First-principles data

KPt₆AgB₂ (space group P6/mmm, no. 191) by DFT-r2SCAN → unit cell volume (10 atoms) 151.2 Å³